Calculated properties

CeSi5 (Immm, #71) by r2SCAN meta-GGA -> number of 5d electrons per cerium atom in filled states 2.6, mean energy of the filled cerium 5d states measured from the Fermi level -3.18 eV, number of 4f electrons per cerium atom in filled states 1.1, mean energy of the filled cerium 4f states measured from the Fermi level -0.61 eV, number of 3p electrons per silicon atom in filled states 2.6, mean energy of the filled silicon 3p states measured from the Fermi level -3.92 eV
Y7Au2Te2 (Imm2) by r2SCAN meta-GGA -> number of 5p electrons per tellurium atom in filled states 4.5, mean energy of the filled tellurium 5p states measured from the Fermi level -4.27 eV
ZnSrP2 (Pnma, #62) by r2SCAN meta-GGA -> number of 3d electrons per zinc atom in filled states 10, mean energy of the filled zinc 3d states measured from the Fermi level -7.98 eV, number of 3p electrons per phosphorus atom in filled states 4.3, mean energy of the filled phosphorus 3p states measured from the Fermi level -3.06 eV
Ga2InY6 (Immm, #71) by r2SCAN meta-GGA -> number of 4s electrons per gallium atom in filled states 1.1, mean energy of the filled gallium 4s states measured from the Fermi level -6.33 eV, number of 4p electrons per gallium atom in filled states 2.6, mean energy of the filled gallium 4p states measured from the Fermi level -1.74 eV
Cu9Ni2La3 (Immm, #71) by r2SCAN meta-GGA -> number of 5d electrons per lanthanum atom in filled states 2.6, mean energy of the filled lanthanum 5d states measured from the Fermi level -2.64 eV, number of 4f electrons per lanthanum atom in filled states 0.2, mean energy of the filled lanthanum 4f states measured from the Fermi level -2.10 eV, number of 3d electrons per nickel atom in filled states 8.9, mean energy of the filled nickel 3d states measured from the Fermi level -1.51 eV
GaSc4Te (Pnma, #62) by r2SCAN meta-GGA -> number of 3d electrons per scandium atom in filled states 1.9, mean energy of the filled scandium 3d states measured from the Fermi level -1.27 eV, number of 4s electrons per gallium atom in filled states 1.2, mean energy of the filled gallium 4s states measured from the Fermi level -6.48 eV, number of 4p electrons per gallium atom in filled states 2.9, mean energy of the filled gallium 4p states measured from the Fermi level -1.80 eV
Ti4Am3YO12 (P1, #1) by r2SCAN+U -> number of 3d electrons per titanium atom in filled states 2.0, mean energy of the filled titanium 3d states measured from the Fermi level -5.12 eV, number of 2p electrons per oxygen atom in filled states 4.9, mean energy of the filled oxygen 2p states measured from the Fermi level -5.50 eV
Li2MnSiO4 (Pc) by r2SCAN+U -> number of 3d electrons per manganese atom in filled states 5.2, centroid of the occupied Mn 3d PDOS (E_VBM = 0) -1.85 eV, number of 3p electrons per silicon atom in filled states 0.9, centroid of the occupied Si 3p PDOS (E_VBM = 0) -4.81 eV, number of 2p electrons per oxygen atom in filled states 5.3, centroid of the occupied O 2p PDOS (E_VBM = 0) -3.26 eV
IrRuScSi (F-43m, #216) by r2SCAN meta-GGA -> number of 3p electrons per silicon atom in filled states 2.8, mean energy of the filled silicon 3p states measured from the Fermi level -5.30 eV
C7H9BO3 (P21/c) by r2SCAN+rVV10 -> number of 2p electrons per oxygen atom in filled states 4.7, centroid of the occupied O 2p PDOS (E_VBM = 0) -4.67 eV
PbCs4S3 (P2_1, #4) by r2SCAN+rVV10 -> number of 5p electrons per cesium atom in filled states 5.9, centroid of the occupied Cs 5p PDOS (E_VBM = 0) -8.48 eV, number of 6s electrons per lead atom in filled states 1.7, centroid of the occupied Pb 6s PDOS (E_VBM = 0) -7.27 eV, number of 6p electrons per lead atom in filled states 2.1, number of 3p electrons per sulfur atom in filled states 5.1
Au3Bi4O12 (Im-3, #204) by r2SCAN meta-GGA -> number of 2p electrons per oxygen atom in filled states 4.9, mean energy of the filled oxygen 2p states measured from the Fermi level -3.47 eV
SnPbTlBr5 (C2/c, #15) by r2SCAN+rVV10 -> number of 6s electrons per thallium atom in filled states 2.0, centroid of the occupied Tl 6s PDOS (E_VBM = 0) -3.80 eV, number of 6p electrons per thallium atom in filled states 0.8, number of 6s electrons per lead atom in filled states 2.0, centroid of the occupied Pb 6s PDOS (E_VBM = 0) -6.92 eV, number of 6p electrons per lead atom in filled states 1.4
Ga4Pd2RuLa (R-3m, #166) by r2SCAN meta-GGA -> number of 5d electrons per lanthanum atom in filled states 2.1, mean energy of the filled lanthanum 5d states measured from the Fermi level -1.99 eV, number of 4f electrons per lanthanum atom in filled states 0.1, mean energy of the filled lanthanum 4f states measured from the Fermi level -1.34 eV, number of 4d electrons per ruthenium atom in filled states 7.6, mean energy of the filled ruthenium 4d states measured from the Fermi level -2.37 eV
Bi5Se8 (F-43m, #216) by r2SCAN+rVV10 -> number of 6s electrons per bismuth atom in filled states 1.9, mean energy of the filled bismuth 6s states measured from the Fermi level -10.32 eV, number of 6p electrons per bismuth atom in filled states 2.3, number of 4p electrons per selenium atom in filled states 4.5, mean energy of the filled selenium 4p states measured from the Fermi level -2.09 eV
Al2Au4MnMg (R-3m, #166) by r2SCAN meta-GGA -> number of 3d electrons per manganese atom in filled states 5.5, mean energy of the filled manganese 3d states measured from the Fermi level -3.39 eV, number of 5d electrons per gold atom in filled states 9.7, mean energy of the filled gold 5d states measured from the Fermi level -5.54 eV, number of 3p electrons per aluminum atom in filled states 2.8, mean energy of the filled aluminum 3p states measured from the Fermi level -4.17 eV
ZnTiVP3O12 (Cc, #9) by r2SCAN+U -> number of 3p electrons per phosphorus atom in filled states 1.0, centroid of the occupied P 3p PDOS (E_VBM = 0) -7.14 eV, number of 2p electrons per oxygen atom in filled states 5.0, centroid of the occupied O 2p PDOS (E_VBM = 0) -4.92 eV
YNi2Sn2 (C2/m) by r2SCAN meta-GGA -> number of 5p electrons per tin atom in filled states 3.0, mean energy of the filled tin 5p states measured from the Fermi level -3.25 eV
CuSbTe2 (Pnma, #62) by r2SCAN+rVV10 -> number of 3d electrons per copper atom in filled states 9.8, centroid of the occupied Cu 3d PDOS (E_VBM = 0) -2.56 eV, number of 5s electrons per antimony atom in filled states 1.9, centroid of the occupied Sb 5s PDOS (E_VBM = 0) -9.28 eV, number of 5p electrons per antimony atom in filled states 2.8, centroid of the occupied Sb 5p PDOS (E_VBM = 0) -3.78 eV
SnLa2N (Cccm, #66) by r2SCAN+rVV10 -> number of 5p electrons per tin atom in filled states 2.8, mean energy of the filled tin 5p states measured from the Fermi level -1.37 eV, number of 2p electrons per nitrogen atom in filled states 3.7, mean energy of the filled nitrogen 2p states measured from the Fermi level -2.94 eV
Ni2Pt6Al (P42/mnm) by r2SCAN meta-GGA -> number of 3d electrons per nickel atom in filled states 8.7, mean energy of the filled nickel 3d states measured from the Fermi level -1.96 eV, number of 5d electrons per platinum atom in filled states 9.0, mean energy of the filled platinum 5d states measured from the Fermi level -3.56 eV, number of 3p electrons per aluminum atom in filled states 2.3, mean energy of the filled aluminum 3p states measured from the Fermi level -4.94 eV
Pt2NiCuO6 (Cmmm, #65) by r2SCAN+U -> number of 3d electrons per copper atom in filled states 9.2, centroid of the occupied Cu 3d PDOS (E_VBM = 0) -3.88 eV, number of 3d electrons per nickel atom in filled states 8.4, centroid of the occupied Ni 3d PDOS (E_VBM = 0) -1.90 eV, number of 5d electrons per platinum atom in filled states 7.6, centroid of the occupied Pt 5d PDOS (E_VBM = 0) -4.06 eV
C15H10CsNO5 (P21) by r2SCAN+rVV10 -> number of 5p electrons per cesium atom in filled states 6.0, centroid of the occupied Cs 5p PDOS (E_VBM = 0) -6.20 eV, number of 2p electrons per carbon atom in filled states 2.6, centroid of the occupied C 2p PDOS (E_VBM = 0) -5.10 eV, number of 2p electrons per oxygen atom in filled states 4.7, centroid of the occupied O 2p PDOS (E_VBM = 0) -2.89 eV
W4Fe2C (Fd-3m) by r2SCAN meta-GGA -> number of 5d electrons per tungsten atom in filled states 5.0, mean energy of the filled tungsten 5d states measured from the Fermi level -3.38 eV, number of 3d electrons per iron atom in filled states 6.7, mean energy of the filled iron 3d states measured from the Fermi level -2.92 eV, number of 2p electrons per carbon atom in filled states 3.3, mean energy of the filled carbon 2p states measured from the Fermi level -5.72 eV